DFT results

According to r2SCAN+rVV10, Ca2MgAs2 (calcium magnesium arsenide) (Cmc21, #36) has an electron effective mass along the a axis of 0.17 m0, an electron effective mass along the c axis of 0.96 m0 and an effective mass of electrons along the crystallographic b axis of 1.0 m0.
At the r2SCAN+rVV10 level, La3YSe6 (lanthanum yttrium selenide) (P21/c, #14) shows a m_e* at 2° from a of 1.4 m0, an effective mass of electrons along the crystallographic b axis of 2.1 m0 and a m_e* (2° from c*) of 2.4 m0.
According to r2SCAN+rVV10, CsLaGeSe4 (P21, #4) has an effective mass of electrons along the crystallographic b axis of 0.42 m0, a m_e* at 5° from a of 1.4 m0 and a m_e* (5° from c*) of 3.5 m0.
At the r2SCAN meta-GGA level, Rb2ZnGe (Cmcm) shows an electron effective mass along the a axis of 0.43 m0, an electron effective mass along the c axis of 0.50 m0 and an effective mass of electrons along the crystallographic b axis of 0.55 m0.
According to r2SCAN+U+rVV10, Tl5MnCl8 (Cmmm) has an effective mass of electrons along the crystallographic b axis of 17 m0 and an electron effective mass along the a axis of 27 m0.
At the r2SCAN meta-GGA level, LiIn2S3Br (R-3m, #166) shows an electron effective mass in the ab plane of 0.44 m0 and an electron effective mass along the c axis of 0.48 m0.
At the r2SCAN+U level, Fe2InSnO6 (iron indium tin oxide) (P1, #1) shows an electron effective mass along a direction 18° from [101] of 0.32 m0 and an effective electron mass m*_e (⊥ to that direction) of 0.34 m0.
At the r2SCAN meta-GGA level, Y2Si4CN6 (P21/c, #14) shows a m_e* at 12° from a of 1.1 m0, an effective mass of electrons along the crystallographic b axis of 2.1 m0 and a m_e* (12° from c*) of 4.0 m0.
According to r2SCAN+rVV10, Cs2HgSBr6 (I4/mmm, #139) has an electron effective mass in the ab plane of 1.1 m0 and an electron effective mass along the c axis of 0.23 m0.
At the r2SCAN+U level, Na3Mg2MoO6 (C2/m) shows an electron effective mass along the a axis of 2.1 m0 and an effective mass of electrons along the crystallographic b axis of 15 m0.
At the r2SCAN+U level, Mn3Cr3Ti2O16 (manganese chromium titanium oxide) (P1, #1) shows an electron effective mass at 19° from the b axis of 3.1 m0 and an effective electron mass at 19° to the a* axis of 8.7 m0.
According to r2SCAN+rVV10, KLiZrCl6 (potassium lithium zirconium chloride) (P-31c, #163) has an electron effective mass in the ab plane of 28 m0 and an electron effective mass along the c axis of 14 m0.